Simulation summary

FeLa$_{2}$Ge$_{3}$ [Fmmm] by r2SCAN meta-GGA -> energy above hull 31 meV/atom, cohesive energy 4.72 eV/atom, states at Fermi level 0.24 per eV per atom, unenhanced Sommerfeld coefficient 3.42 mJ/(mol K²), density 6.65 g/cm³